DFT results

intermetallic LaPtIn3 (space group I4mm), (001)-plane biaxial strain: +1%
functional: DFT-HSE06
lowest zone-center optical phonon frequency (negative if imaginary): 35.33 cm⁻¹

Mg2CdZn4O7 (magnesium cadmium zinc oxide) (space group R3m), -1.5% [0001] uniaxial strain
functional: DFT-r2SCAN
unit cell dimension a: 3.276 angstrom
length of lattice vector c: 55.83 angstrom
calculated density: 5.132 g cm⁻³
average nearest-neighbour interatomic distance: 1.972 angstrom
shortest O nearest-neighbour distance: 1.940 angstrom
longest O bond length in the first coordination shell: 2.202 angstrom